Computed values

## Ag2HgGeS4 (I-42m, tetragonal)
r2SCAN shifted to the HSE06 gap results
refractive index in the long-wavelength limit: 2.65
high-frequency relative permittivity: 7.04
n at 589 nm: 2.83
zero-frequency electronic birefringence Δn(0): 0.013
birefringence at 589 nm: 0.136
absorption threshold for vertical transitions at α = 1 μm⁻¹: 1.25 eV

## Ga2O(PO4) (P-1)
r2SCAN shifted to the HSE06 gap results
refractive index in the long-wavelength limit: 1.85
high-frequency relative permittivity: 3.42
n at 589 nm: 1.88
zero-frequency electronic birefringence Δn(0): 0.029
birefringence at 589 nm: 0.038
Abbe number V_d: 43